formula  space group  method  result
MnSrCs2I6  Fm-3m  DFT-PBEsol  volume of the unit cell 1730 Å³; number of atoms in the cell 40
Al2Ga2In2PN5  C2  DFT-PBEsol  unit cell volume 651.6 Å³; number of atoms in the cell 48
Hf2TiGeO8  Cm  DFT-PBEsol  unit cell volume (Z = 2) 309.9 Å³
cubic gallium antimonide  -  DFT-PBEsol  unit cell volume (8 atoms) 228.6 Å³
B2 CoHf  -  DFT-r2SCAN  cell volume V 31.82 Å³; number of atoms in the cell 2; volume per atom 15.91 Å³
BiAu  P4/mmm  DFT-PBE  unit cell volume 48.35 Å³; number of atoms in the cell 2
Mo2SSe2Te  Pm  r²SCAN+D3(BJ)  volume of the unit cell (12 atoms) 251.9 Å³
MoW3S6Te2  Pm  r²SCAN+D3(BJ)  conventional cell volume (12 atoms) 239.9 Å³
AuCo14  P42/mnm  DFT-r2SCAN  unit cell volume 345.0 Å³; number of formula units Z 2
PtAg2Br6  P-3  r²SCAN+rVV10  volume of the unit cell 228.1 Å³; number of formula units Z 1
delta-HAlO2  Pmn21  PET-OMat-S (machine-learned potential)  unit cell volume 58.32 Å³; number of atoms in the cell 8
PtBaNa2O4  I-4m2  r²SCAN+D3(BJ)-ATM  cell volume (Z = 2) 241.1 Å³
NiAgF5  C2/c  r²SCAN+U  conventional cell volume 368.8 Å³; number of formula units Z 4; volume per atom 13.17 Å³
BiMnSr2O6  C2/m  MACE-MPA-0 (machine-learned potential)  unit cell volume (20 atoms) 275.3 Å³; volume per atom 13.76 Å³
Ti4PbC3  R-3m  DFT-r2SCAN  unit cell volume (hexagonal axes) 307.7 Å³; number of formula units Z 3
vanadium ditelluride (VTe2)  P-3m1  r²SCAN+rVV10  unit cell volume (3 atoms) 78.13 Å³